r2SCAN+rVV10 gives the Li(110)/SiC(112̄0) (4H structure) interface (remark: this method failed its lab check) a work of separation of 2.22 J/m², a min(W_sep, 2γ_metal) of 1.10 J/m² and a contact angle of 0 °. r2SCAN+rVV10 predicts that Fm-3m BaS(100) on Pa-3 RuTe2(100) has a work of separation of 0.400 J/m², a shortest distance across the interface of 3.48 Å and an interface dipole potential of -0.704 eV. r2SCAN+rVV10 predicts that the CuZn(110)/MoC(101̄1) (tungsten carbide structure) interface has a work of separation of 2.80 J/m², a min(W_sep, 2γ_metal) of 2.80 J/m², a contact angle of 43 ° and an interfacial distance of 2.16 Å. r2SCAN+rVV10 predicts that the CuAu(101)/MoO₂(010) (tugarinovite structure) interface has a work of separation of 0.79 J/m², a min(W_sep, 2γ_metal) of 0.79 J/m², a contact angle of 116 ° and an interfacial distance of 1.87 Å. r2SCAN+rVV10 gives cubic RuSi(110) grown on tetragonal ScVO₄(101) a work of separation of 1.20 J/m², a shortest distance across the interface of 1.71 Å and an interface dipole potential of 1.78 eV. r2SCAN+rVV10 gives cubic ScAl₃(111) grown on rhombohedral YOF(0001) (remark: this method failed a lab check: work of separation) a work of separation of 0.441 J/m². r2SCAN+rVV10 predicts that orthorhombic RuSb₂(010) grown on tetragonal SnO₂(101), coincidence cell 3 has a work of separation of 1.02 J/m², a shortest distance across the interface of 1.96 Å and an interface dipole potential of -1.46 eV. r2SCAN+rVV10 gives cubic CoSi(100) grown on orthorhombic BiF₃(010) (remark: this method failed a lab check: work of separation) a work of separation of 0.828 J/m².